With r2SCAN+rVV10 with HSE06 band edges, we obtain for half-Heusler niobium iron antimonide (110) on an orthorhombic AlInN2 (100) [wurtzite (11-20)] substrate a barrier height for holes going from NbFeSb to AlInN2 of 2.05 eV and a barrier height for electrons going from AlInN2 to NbFeSb of 0.79 eV.
In experiments on the interface of GaN with HfO2, the valence band offset is 0.3 eV (in size) and the conduction band offset is 1 eV (HfO2's edge is the higher, plasma-enhanced ALD film, in situ XPS/UPS). Calculations on cubic hafnium oxide (111) on a hexagonal gallium nitride (10-10) substrate with r2SCAN+rVV10 with HSE06 band edges yield a barrier height for holes going from HfO2 to GaN of -1.51 eV and a barrier height for electrons going from GaN to HfO2 of 0.720 eV.
Calculations on tetragonal AlGaAs2 (112) [zincblende (110)] on a tetragonal AlInAs2 (112) [zincblende (110)] substrate, fit 2 with r2SCAN+rVV10 (remark: not checked against measurements) yield a barrier height for holes going from AlGaAs2 to AlInAs2 of -0.13 eV and a barrier height for electrons going from AlInAs2 to AlGaAs2 of 0.11 eV.
With r2SCAN+rVV10 with HSE06 band edges, we obtain for orthorhombic PtGeSe (010) on a pyrite-type ruthenium diselenide (100) substrate a barrier height for holes going from PtGeSe to RuSe2 of 0.83 eV and a barrier height for electrons going from RuSe2 to PtGeSe of 0.50 eV.
With r2SCAN+rVV10 with HSE06 band edges, we obtain for c-BN (110) on an orthorhombic germanium selenide (001) substrate a barrier height for holes going from BN to GeSe of -2.29 eV and a barrier height for electrons going from GeSe to BN of 2.17 eV.
With r2SCAN+rVV10 with dielectric-dependent hybrid r2SCAN band edges, we obtain for tetragonal silver indium sulfide (101) on a tetragonal zinc germanium arsenide (101) substrate, fit 2 (remark: this method missed its lab check) a barrier height for holes going from AgInS2 to ZnGeAs2 of -0.65 eV.
With r2SCAN+rVV10 with HSE06 band edges, we obtain for cubic argon (100) on a scheelite-type CaZnF4 (001) substrate a barrier height for holes going from Ar to CaZnF4 of -0.523 eV and a barrier height for electrons going from CaZnF4 to Ar of 2.07 eV.
With r2SCAN+rVV10 with HSE06 band edges, we obtain for I4/mmm Ba2ZrO4(001) on P42/nmc Zn3P2(001) a barrier height for holes going from Ba2ZrO4 to Zn3P2 of -3.44 eV and a barrier height for electrons going from Zn3P2 to Ba2ZrO4 of -0.000802 eV.